Formula	Space group	Case	Functional	Remark	Result
(0001) trigonal Sr$_{3}$Al$_{2}$NbO$_{9}$ surface	P$\bar{3}$m1	Al termination above SrO$_{3}$ and, on the other side, SrO$_{3}$ termination above Nb	r²SCAN	-	mean surface energy 1.94 J/m²; mean tensile surface stress averaged over directions -1.1 N/m
Mg3NiAu4	P4/mmm	-	r²SCAN	-	states at the Fermi level 0.40 per eV per atom
orthorhombic Mg$_{2}$TiO$_{2}$(BO$_{3}$)	Pbam	-	r2SCAN+U shifted to the HSE06 gap	-	refractive index at long wavelengths 1.80; electronic permittivity 3.23; refractive index at 589 nm 1.82; birefringence at long wavelengths 0.057; birefringence at 589 nm 0.066; Abbe number 41
tetragonal SrMgPdGe$_{2}$	I$\bar{4}$m2	-	r²SCAN	-	elastic constant (C11) 125 GPa; elastic constant (C12) 35.1 GPa; elastic constant (C13) 48.6 GPa; elastic constant (C33) 140 GPa; elastic constant (C44) 51.2 GPa; elastic constant (C66) 37.2 GPa
orthorhombic LiLaHf$_{2}$N$_{4}$	Cmcm	-	HSE	-	calculated least direct gap 1.23 eV; calculated band gap with spin-orbit coupling 0.87 eV; calculated least direct gap with spin-orbit coupling 1.23 eV
monoclinic C$_{12}$H$_{10}$N$_{2}$NiO$_{4}$	C2/c	-	r2SCAN+rVV10	-	gap slope with pressure -173 meV/GPa; calculated gap slope with log volume 2.10 eV; calculated least direct gap slope with log volume 2.10 eV; log moment slope with log volume -0.03; hydrostatic bulk modulus 12.1 GPa
monoclinic Al$_{2}$TiBr$_{8}$	C2/c	-	r2SCAN+U+rVV10	-	formation energy -1.31 eV/atom
(1 0 1) tetragonal LaY(AsO$_{4}$)$_{2}$ surface	I$\bar{4}$	La termination above O, from the bulk band edges	HSE	-	surface ionization energy 6.19 eV
monoclinic Ti$_{7}$O$_{9}$N$_{2}$	C2/m	wavelength: 555, thickness: 200	r²SCAN	-	least plasma energy over polarisations 1.12 eV; ratio of the second-greatest to the greatest of the three principal plasma energies 0.30; width of the clear window above the lowest plasmon 0.00 eV; reflectance at 555 nm 10 %; plasmonic quality −ε1/ε2 at 555 nm 0.00; lightness L* 41
Ni9PdPt2	P4/mmm	-	r²SCAN	-	magnetisation 0.69 T; spin polarisation at Fermi level -77 %
Rb2TlYF6	P21/c	-	r²SCAN	-	energy above hull 38 meV/atom; cohesive energy 4.63 eV/atom; density 4.64 g/cm³; formation energy with spin-orbit coupling -3.316 eV/atom
orthorhombic SrLaAuTe$_{3}$	Pnma	-	r2SCAN+rVV10 shifted to the HSE06 gap	-	calculated onset above band gap 0.35 eV; onset of direct absorption at 10 per μm 2.39 eV; direct absorption at 589 nm 4.2 per μm; efficiency of an ideal solar cell 0.5 μm thick by direct absorption 21.8 %
Sc2Mg2Fe	I4/mmm	-	r²SCAN	-	wavelength (dip in reflectance) 400 nm; reflectance (dip in reflectance) 52 %
cubic double perovskite Ba$_{2}$ZnUO$_{6}$	-	mobile holes (h⁺)	HSE06+SOC	-	highest power factor over relaxation time (300 K) 21 ×10¹⁰ W/(m K² s); highest power factor over relaxation time (600 K) 45 ×10¹⁰ W/(m K² s); highest power factor over relaxation time (900 K) 53 ×10¹⁰ W/(m K² s)
BaCuScS3	Cmcm	-	r²SCAN	-	highest phonon frequency 348 cm-1; highest longitudinal phonon frequency at gamma 348 cm-1; mean phonon frequency 186 cm-1; Debye temperature of the mean phonon frequency 357 K; widest phonon gap 0 cm-1; zero point energy 34.6 meV/atom
Ca3Ga2P4	C2/c	(110) surface, ending in P over Ga	r²SCAN	-	surface energy 0.80 J/m2
CrFe3Rh12	P4/mmm	-	r²SCAN	-	mean Bader basin volume (Cr) 9.5 Å³; mean Bader basin volume (Fe) 9.9 Å³; mean Bader basin volume (Rh) 14.7 Å³
alpha-Mg2V2O7	P21/c	O vacancy, site 4e at 0.25 0.14 0.68	DD-RSH-CAM	further charges may be stable	transition level above valence band (+2/+1) 2.77 eV; transition level below conduction band (+2/+1) 3.90 eV; transition level above valence band (+1/0) 5.35 eV; transition level below conduction band (+1/0) 1.32 eV
tetragonal CaHf$_{2}$Ir$_{3}$	P4/mmm	-	r²SCAN	-	unscreened plasma energy of free electrons 4.43 eV; least unscreened plasma energy over polarisations 3.51 eV; lowest plasmon 12.90 eV; plasmonic quality −ε1/ε2 at 633 nm 0.39; sunlight absorbed by an opaque piece 43 %; daylight through a 10 nm film 38 %
orthorhombic CsNpSeF$_{2}$	Cmcm	-	r2SCAN+rVV10	-	nearest neighbours (Np–F) 2.22 Å; nearest neighbours (Np–Se) 2.98 Å; nearest neighbours (Cs–F) 2.99 Å
cubic Y$_{3}$ScO$_{6}$	Ia$\bar{3}$	mobile holes (h⁺)	HSE06+SOC	The holes are so heavy that they may hop rather than move in bands, which the calculation assumes	Seebeck coefficient at 300 K (doping 1e+18 per cm³) 756 μV/K; Seebeck coefficient at 300 K (doping 1e+19 per cm³) 557 μV/K; Seebeck coefficient at 300 K (doping 1e+20 per cm³) 359 μV/K; Seebeck coefficient at 300 K (doping 1e+21 per cm³) 164 μV/K
rhombohedral C$_{30}$H$_{41}$KO$_{6}$Si	R3m	-	r2SCAN+rVV10	-	energy above hull 255 meV/atom; cohesive energy 4.61 eV/atom; density 1.19 g/cm³
cubic FeRhPtZn	F$\bar{4}$3m	-	r²SCAN	-	electrons per atom (filled shells, Fe 3d) 6.4; band centre from the Fermi level (filled shells, Fe 3d) -4.21 eV; electrons per atom (filled shells, Rh 4d) 8.6; band centre from the Fermi level (filled shells, Rh 4d) -2.92 eV; electrons per atom (filled shells, Pt 5d) 9.2; band centre from the Fermi level (filled shells, Pt 5d) -4.12 eV
trigonal Li$_{2}$ZrP$_{2}$	P$\bar{3}$m1	-	r²SCAN	-	nearest neighbours (Li–P) 2.44 Å; nearest neighbours (Zr–P) 2.69 Å